DFT results

Calculations on the Rh-In-Ga compound Rh6In5Ga in Cmmm, orthorhombic with r2SCAN yield a unit-cell volume (Z = 2) of 383.8 Å³ and a volume per atom of 15.99 Å³.